r²SCAN predicts that a (41-52)-oriented Zr4Ti3 surface (P63/m) (remark: perhaps lowered by a distortion) has a surface energy of 2.0 J/m². r²SCAN gives the (100) surface of Sc6Zr2O (C2/m) (ending in Zr over Sc) a surface energy of 1.4 J/m². PET-MAD-S 1.6 (machine-learned potential) predicts that a (11-20)-oriented Ba2Rh surface (P-3m1) (8.8 Å thick film) has a surface energy of 0.4 J/m². r²SCAN predicts that a (2-1-12)-oriented SrSnTeO6 surface (P312) (outermost layer O, subsurface O and SrSnTeO2) has a surface energy of 1.1 J/m². r²SCAN gives the (10-11) face of geikielite (MgTiO3) (4.2 Å thick film) a surface energy of 1.3 J/m². r²SCAN predicts that a (105)-oriented LiPt2Be2 surface (I4/mmm) (remark: perhaps lowered by a distortion) has a surface energy of 0.6 J/m². r²SCAN predicts that a (211)-oriented chalcopyrite CuAlS2 surface has a surface energy of 0.8 J/m². r²SCAN predicts that the (01-12) surface of Sr3CoIrO6 (R-3c) (ending in half a plane of SrCo over O) has a surface energy of 1.3 J/m². r²SCAN predicts that a (01-12)-oriented Mn4Co5Ga surface (R-3m) has a surface energy of 2.3 J/m². r²SCAN+rVV10 gives the (101) surface of AgFe2InTe4 (I-42m) a surface energy of 0.5 J/m². r²SCAN predicts that a (110)-oriented BeAl2SiN4 surface (I-4) (remark: may be polar) has a surface energy of 2.9 J/m². r²SCAN predicts that a (321)-oriented Th3Ni3Sb4 surface (I-43d) (NM calculation) (remark: may be polar) has a surface energy of 1.4 J/m². r²SCAN predicts that a (100)-oriented Rh2CuGe surface (Fm-3m) (outermost layer a half-occupied layer of Rh, subsurface CuGe) has a surface energy of 2.2 J/m². r²SCAN predicts that a (100)-oriented Cu3In surface (Pmmn) has a surface energy of 1.2 J/m². r²SCAN predicts that the (100) surface of Hf5Si4 (P41212) (ending in Si over half a plane of Hf and Hf2Si) has a surface energy of 2.1 J/m². r²SCAN+D4 predicts that a (0001)-oriented NbSi2P4 surface (R3m) has a surface energy of 0.1 J/m². r²SCAN gives a (100)-oriented arsenopyrite-type RhP2 surface (outermost layer P, subsurface Rh) a surface energy of 1.2 J/m². r²SCAN+U predicts that the (001) face of tokyoite (Ba2MnV2O8(OH)) (outermost layer 2 O, subsurface Ba) has a surface energy of 0.7 J/m². r²SCAN+rVV10 predicts that the (310) surface of Rb2AuBi (Cmcm) has a surface energy of 0.3 J/m². r²SCAN+rVV10 gives a (101)-oriented Sc3HgS surface (Pnma) a surface energy of 1.4 J/m². r²SCAN gives the (110) surface of InAl3As4 (I-42m) a surface energy of 0.8 J/m². r²SCAN gives a (100)-oriented Hf2O surface (Pnnm) a surface energy of 1.9 J/m². r²SCAN+rVV10 gives a (0001)-oriented BiRu3O9 surface (P3c1) (remark: may be polar) a surface energy of 1.1 J/m². r²SCAN predicts that the (001) surface of InGaN2 (I-42d) (ending in half a plane of N over InGa) has a surface energy of 2.7 J/m². r²SCAN gives a (001)-oriented La2O surface (P4/mmm) a surface energy of 0.8 J/m². r²SCAN+rVV10 predicts that a (321)-oriented cubic Na3SbSe4 surface has a surface energy of 0.5 J/m². r²SCAN+SOC predicts that a (0001)-oriented Ir2In3 surface (P-3m1) (5.5 Å thick film) has a surface energy of 1.2 J/m². r²SCAN gives the (201) surface of Mo5Mn (P4/mmm) a surface energy of 3.0 J/m². r²SCAN gives the (100) surface of TlAgS2 (P2/c) a surface energy of 0.2 J/m². r²SCAN gives a (3-1-21)-oriented ZrNb3O6 surface (R-3) a surface energy of 1.3 J/m². HSE predicts that a (010)-oriented CaMg2S3 surface (Immm) (8.1 Å thick film) has a surface energy of 0.4 J/m². r²SCAN gives a (001)-oriented La2Ti2O5S2 surface (I4/mmm) a surface energy of 0.3 J/m².